Simulation summary

Crystal	Space group	Theory	Volume of the conventional unit cell (Z = 2) [Å³]	Volume per atom [Å³]
LaCo₁₂	No. 139	r2SCAN	324.5	12.48